Simulation summary

Ni37Ir2O40 in P-1 / r²SCAN+U / E_f -1.16 eV/atom
amorphous Si33Al28Mg23B16 oxynitride with 47% N / r²SCAN+rVV10 (remark: a learned potential made the glass) / harmonic vibrational heat capacity per unit mass at 100 K 0.229 J/g·K / harmonic vibrational heat capacity per unit mass at 150 K 0.402 J/g·K / harmonic vibrational heat capacity per unit mass at 200 K 0.555 J/g·K / harmonic vibrational heat capacity per unit mass at 250 K 0.683 J/g·K / harmonic vibrational heat capacity per unit mass at 300 K 0.787 J/g·K / harmonic vibrational heat capacity per unit mass at 400 K 0.940 J/g·K
Ru2TiY in P4/mmm / r²SCAN / R at λ = 450 nm 50 % / R at λ = 550 nm 57 % / R at λ = 633 nm 54 % / R at λ = 650 nm 54 %
NiYbH3 in Pm-3m / r²SCAN / mean Yb Bader volume 14.4 Å3 / mean Ni Bader volume 12.1 Å3 / mean H Bader volume 5.3 Å3